Computed values

Y$_2$ScVO$_6$ [R3]; r²SCAN+U and HSE06; strongest infrared line wavenumber 417 cm-1; integrated IR intensity (strongest peak) 3375 km/mol; total IR intensity 10453 km/mol; largest ω$_{LO}$ among the polar modes 704 cm-1
Sr$_2$FeH$_6$ [Fm$\bar{3}$m]; r²SCAN; strongest infrared line wavenumber 1509 cm-1; integrated IR intensity (strongest peak) 4157 km/mol; total IR intensity 5768 km/mol; largest ω$_{LO}$ among the polar modes 1567 cm-1